[DFT (r2SCAN)] BrCo2La2 in P-6m2, no. 187: energy above hull = 0.0 meV/atom, cohesive energy = 4.46 eV/atom, states at Fermi level = 0.58 per eV per atom, unenhanced Sommerfeld coefficient = 6.85 mJ/(mol K²), density = 6.35 g/cm³
[DFT (r2SCAN)] BaSr2Zn4 in Immm, no. 71: energy above hull = 24 meV/atom, cohesive energy = 1.84 eV/atom, states at Fermi level = 0.83 per eV per atom, unenhanced Sommerfeld coefficient = 13.65 mJ/(mol K²), density = 4.52 g/cm³
[PBEsol+DMFT] Zr3RuSi3 in C2/m: electronic heat capacity coefficient γ = 7.161 mJ/(mol K²)
[harmonic phonons in HSE06 (as a correction to r2SCAN's)] GaSbO4 in Cmmm: vibrational entropy at 298 K by HSE06 = 96.0 J/(mol K), harmonic heat capacity at 298 K by HSE06 = 106.8 J/(mol K), ratio of the lowest phonon gap's upper edge to its lower (1 if there is no gap) by HSE06 = 1, highest phonon at Γ without the LO shift by HSE06 = 808 cm⁻¹, most imaginary phonon (negative, or 0 if there is none) by HSE06 = 0 cm⁻¹, lowest optical phonon at Γ (negative if imaginary) by HSE06 = 147 cm⁻¹